First-principles data

Compound	Space group	Theory	Result
CsPbAs	R3m	hybrid DFT (HSE06)	unit-cell volume (hexagonal axes, 9 atoms) 343.4 Å³
Mo3Pt	Pm-3m	MACE-MPA-0 (machine-learned potential)	cell volume V (4 atoms) 62.66 Å³; volume per atom 15.66 Å³
TiCdSeO₆	P312, No. 149	DFT (PBEsol)	volume of the conventional unit cell 103.5 Å³; number of atoms in the cell 9; volume per atom 11.50 Å³
PtLaSb	P6₃/mmc, No. 194	r2SCAN+rVV10	unit cell volume (6 atoms) 151.0 Å³
Ba4PdSBr2	P2/m	r2SCAN+rVV10	unit cell volume 284.7 Å³; number of atoms in the cell 8
IrSr₃LiO₆	R-3c, No. 167	DFT (PBEsol)	unit-cell volume (hexagonal axes) 877.1 Å³; number of atoms in the cell 66; volume per atom 13.29 Å³
Ba2Ca2Hg2AsPBi2	Cm	SOGGA	conventional cell volume 592.6 Å³; number of formula units Z 2; volume per atom 29.63 Å³
BeSiSb₂	Amm2, No. 38	MS1	cell volume V 790.6 Å³; number of formula units Z 8; volume per atom 24.71 Å³